First-principles data

trigonal PdFe2Sr3O9 (space group P-3m1) by r²SCAN -> magnon bandwidth 243 meV
orthorhombic CuRb2Cl3F (space group Amm2) by r2SCAN+rVV10 -> conduction-band density-of-states effective mass 13 m₀, effective density of states at the conduction band edge at 300 K 1.2e+21 cm^-3, energy offset of the next same-spin conduction band 2.69 eV, hole effective mass 5.5 m₀, hole DOS effective mass 10 m₀, VB effective density of states at 300 K 8e+20 cm^-3
CaCuP (space group P63/mmc) by r²SCAN -> bulk modulus B 81 GPa
monoclinic Pd2Ba3Sb4 (space group C2/m) by r2SCAN+rVV10 (remark: metallic, and in good metals electrons carry most of the heat) -> ratio of bulk to shear moduli (K/G) 2.13, longitudinal sound velocity 3.54 km/s, vt 1.90 km/s, average sound speed v_avg 2.13 km/s, Debye temperature 201 K, minimal lattice thermal conductivity (k_min) 0.41 W/(m K)
tetragonal AgCaCl4 (space group I4_1md) by r2SCAN+rVV10 -> Vzz(Ag) -6.55 ×10²¹ V/m², (Vxx − Vyy)/Vzz at the Ag site 0.01, Vzz(Ca) -1.50 ×10²¹ V/m², (Vxx − Vyy)/Vzz at the Ca site 0.00, modulus of the calcium nuclear quadrupole coupling e²Qq/h 1.48 MHz, frequency of the uppermost Ca NQR line 0.317 MHz
tetragonal AgRh2Sc3(110) slab (space group P4/mmm), film 4.5 angstroms in thickness by PET-OMat-S (machine-learned potential) -> specific surface energy 1.2 J/m2
orthorhombic CaSbS3 (space group Pnma) by r²SCAN -> R at λ = 450 nm 31 %, R at λ = 550 nm 29 %, R at λ = 633 nm 36 %, R at λ = 650 nm 36 %
K3YPu2O9 (space group P-3m1) by r²SCAN -> VB effective density of states at 300 K 6.1e+20 cm^-3, energy separation to the next valence band of the same spin 0.02 eV, depth of the opposite-spin valence-band top below the VBM 1.11 eV
Pt2AgAu5 (space group I4/mmm), -3% uniaxial strain along [110] by GGA-PBEsol -> lowest optical-branch frequency at the BZ center (negative for an imaginary mode) 56.09 cm^-1
rhombohedral HfSc2MgO6 (space group R3), p-type conduction by HSE06 + SOC (remark: The holes are so heavy that they may hop rather than move in bands, which the calculation assumes) -> (PF/τ)_max (300 K) 23 ×10¹⁰ W/(m K² s), (PF/τ)_max (600 K) 28 ×10¹⁰ W/(m K² s), (PF/τ)_max (900 K) 26 ×10¹⁰ W/(m K² s)
half-Heusler RhScTe by r²SCAN -> volumetric mass density 7.40 g/cm3, energy relative to competing phases -83 meV/atom, atomization energy per atom 5.11 eV per atom
trigonal Ti6ON2(2-1-11) slab (space group P-31m) by r²SCAN -> specific surface energy 1.9 J/m2
monoclinic Bi2Ba4O (space group P2_1/m), neutral bismuth vacancy (8-fold site), 28-atom cell, chemical potentials of the pure elements by GGA-PBEsol -> E_f 3.0 eV
tetragonal Au4AgPd3 (space group I4/mmm) by r²SCAN -> elastic shear modulus 38.1 GPa, Young's modulus (Y) 106 GPa, Poisson's coefficient ν 0.39, volumetric mass density 15.3 g/cm3, hydrostatic bulk modulus 158 GPa, universal anisotropy index A^U 1.7
monoclinic SnBiBS4(001) slab (space group P2_1), top layer Bi, then S, from the bulk band edges by HSE -> surface IP 5.2 eV
tetragonal InPdPt2 (space group P4/mmm) by r²SCAN -> L* (CIELAB colour) 83, CIE 1976 a* coordinate 1, b* value 2, C* value in CIELAB color space 2
monoclinic In2Te2Se (space group Cc), tellurium-on-indium antisite, 4a position (0.05, 0.26, 0.51), optimal growth conditions for forming this defect by r2SCAN+rVV10 with HSE06 band edges -> energy of formation for net charge +2 with the electron chemical potential at the VBM 0.76 eV, energy of formation for net charge +1 with the electron chemical potential at the VBM 0.80 eV, energy of formation for net charge 0 with the electron chemical potential at the VBM 1.40 eV, energy of formation for net charge -1 with the electron chemical potential at the VBM 2.26 eV, energy of formation for net charge -2 with the electron chemical potential at the VBM 3.84 eV, energy of formation for net charge -3 with the electron chemical potential at the VBM 5.50 eV
orthorhombic Al2ScLuO6 (space group Pmc2_1) by r²SCAN -> elastic shear modulus 128 GPa, Young's modulus (Y) 323 GPa
triclinic C12H8Br2AgN4 (space group P-1), with the lattice vectors of C12H8Br2CuN4 by N12 (remark: doubtful: a missing or small moment may come from starting with too little spin, or none) -> calculated VBM–CBM gap 0.0 eV
trigonal AuAgPt (space group P3m1) by r²SCAN -> L* (CIELAB colour) 84, CIE 1976 a* coordinate 0.00, b* value 7, C* value in CIELAB color space 7
LiCuCl4 (space group P21/c) by r2SCAN+rVV10 -> Vzz(Li) -0.041 ×10²¹ V/m², (Vxx − Vyy)/Vzz at the Li site 0.97, modulus of the lithium nuclear quadrupole coupling e²Qq/h 0.040 MHz, frequency of the uppermost Li NQR line 0.023 MHz, Vzz(Cu) -15.6 ×10²¹ V/m², (Vxx − Vyy)/Vzz at the Cu site 0.01
rhombohedral AgMnF6 (space group R-3), with the lattice vectors of ReAgF6 by GGA-PBEsol -> electron spin polarization in an energy window around EF 97.13 %
tetragonal InBa2O3F (space group P4/nmm), barium-on-indium antisite by r2SCAN with HSE06 band edges (remark: further charges may be stable) -> number of unpaired electrons in the 0 charge state 1, number of unpaired electrons in the -1 charge state 0.00
La2CI2 (space group P-3m1) by SevenNet-l3i5+D3(BJ) (machine-learned potential) -> bulk modulus B 29 GPa
orthorhombic AlPt4Ti (space group Cmmm), +3% equibiaxial strain in (001), other strain components zero by PET-MAD-S 1.6 (machine-learned potential) (remark: without LO-TO splitting) -> highest Γ-point phonon frequency 341 cm^-1
tetragonal AlCuSiSe4 (space group I-4), T = 300 K by r²SCAN -> κL 6.0 W/(m K), lattice thermal conductivity κ_pure of isotopically pure material 6.1 W/(m K), lattice thermal conductivity including grain-boundary scattering (100 nm grains) 2.8 W/(m K), lattice heat diffusivity 3.8 mm²/s, ρc_v 1.61 MJ/(m³ K), heat-capacity-weighted phonon–phonon linewidth in per cent of frequency 1.4
rhombohedral Al2O3(01-12) with a MgSiN2(010) overlayer by r2SCAN+rVV10 -> work of separation 3.48 J/m2, minimum distance across the interface d_min 1.73 Å, interface dipole potential -0.397 eV
Sr4Nb2O9 (space group P63/m) by r2SCANh, of the electrons alone, at long wavelengths -> birefringence magnitude 0.101, n 1.850
tetragonal Al4Co5W (space group P4/mmm) by r²SCAN -> asymptotic Curie temperature -388 K
trigonal La3GeTe2 (space group P-3m1) by LDA -> D(E) averaged from about 0.2 eV below to about 0.2 eV above EF 0.445 states/eV per atom
β-copper(I) thiocyanate (space group P6_3mc), sulfur-site bismuth by r2SCAN, against HSE06's band edges -> donor level below the CBM 2.51 eV, energy of the defect's acceptor level (E_VBM = 0) 1.56 eV, ionization energy of the deepest defect level, measured from the nearer band edge 1.56 eV
rhombohedral VAm6O12 (space group R-3) by r²SCAN -> calculated VBM–CBM gap 0.0 eV